[r²SCAN] GaTiVO6 (space group #102): Bader volume averaged over Ga sites = 6.9 Å³, Bader volume averaged over Ti sites = 6.8 Å³, Bader volume averaged over V sites = 6.2 Å³, Bader volume averaged over O sites = 11.7 Å³
[r²SCAN] Cr4PuSe8 (space group #166): Bader volume averaged over Cr sites = 10.6 Å³, Bader volume averaged over Pu sites = 20.6 Å³, Bader volume averaged over Se sites = 29.7 Å³
[r²SCAN] La2NiAu3Ge4 (space group P-4m2): Bader volume averaged over La sites = 22.0 Å³, Bader volume averaged over Ni sites = 15.5 Å³, Bader volume averaged over Au sites = 23.6 Å³, Bader volume averaged over Ge sites = 17.9 Å³
[r²SCAN] Gd7YO12 (space group #24): Bader volume averaged over Gd sites = 15.3 Å³, Bader volume averaged over Y sites = 13.1 Å³, Bader volume averaged over O sites = 16.1 Å³
[r²SCAN] AgIn3Ga (space group #64): Bader volume averaged over Ag sites = 20.6 Å³, Bader volume averaged over In sites = 24.2 Å³, Bader volume averaged over Ga sites = 22.1 Å³
[r²SCAN] LaFe9Al4 (space group #140): Bader volume averaged over La sites = 21.7 Å³, Bader volume averaged over Fe sites = 15.7 Å³, Bader volume averaged over Al sites = 9.8 Å³
[r²SCAN] La2AuGa (space group Amm2): Bader volume averaged over La sites = 25.3 Å³, Bader volume averaged over Au sites = 32.6 Å³, Bader volume averaged over Ga sites = 28.6 Å³
[r²SCAN] Ti6RhAu (space group Pm-3): Bader volume averaged over Ti sites = 12.6 Å³, Bader volume averaged over Rh sites = 26.4 Å³, Bader volume averaged over Au sites = 27.2 Å³
[r²SCAN] InTaSe2 (space group #187): Bader volume averaged over In sites = 30.2 Å³, Bader volume averaged over Ta sites = 14.1 Å³, Bader volume averaged over Se sites = 25.6 Å³
[r²SCAN] SrPoO3 (space group #14): Bader volume averaged over Sr sites = 17.2 Å³, Bader volume averaged over Po sites = 19.7 Å³, Bader volume averaged over O sites = 16.7 Å³
[r²SCAN+rVV10] Na2Sn5Br12 (space group #12): Bader volume averaged over Na sites = 9.9 Å³, Bader volume averaged over Sn sites = 25.2 Å³, Bader volume averaged over Br sites = 40.2 Å³
[r²SCAN] Rb3AcU2O9 (space group P-3m1): Bader volume averaged over Rb sites = 23.9 Å³, Bader volume averaged over Ac sites = 21.6 Å³, Bader volume averaged over U sites = 14.4 Å³, Bader volume averaged over O sites = 15.8 Å³
[r²SCAN] Fe2PtAu (space group Pmmm): Bader volume averaged over Fe sites = 10.7 Å³, Bader volume averaged over Pt sites = 17.9 Å³, Bader volume averaged over Au sites = 18.6 Å³
[r²SCAN+U+rVV10] NaAgMnI4 (space group #82): Bader volume averaged over Na sites = 11.2 Å³, Bader volume averaged over Ag sites = 26.1 Å³, Bader volume averaged over Mn sites = 16.5 Å³, Bader volume averaged over I sites = 53.2 Å³
[r²SCAN+rVV10] C5H6O3 (space group #19): Bader volume averaged over C sites = 7.1 Å³, Bader volume averaged over H sites = 5.8 Å³, Bader volume averaged over O sites = 16.4 Å³
[r²SCAN] MnFe3Pt12 (space group #123): Bader volume averaged over Mn sites = 9.6 Å³, Bader volume averaged over Fe sites = 9.5 Å³, Bader volume averaged over Pt sites = 16.5 Å³